Task: estimate the AM05 result for calcium indium oxide (Ca<sub>6</sub>InO<sub>8</sub>) in Fm-3m.
Answer: near-Fermi-level density of states (DOS, window half-width ≈ 0.4 eV) 0.707 states/eV per atom

Q: What does r²SCAN give for the (1 0 0) surface of ordered Ga<sub>0.4</sub>Al<sub>0.6</sub>Sb in I-4m2 (4.3-Å-thick slab)?
A: The surface energy per unit area is 0.51 J/m².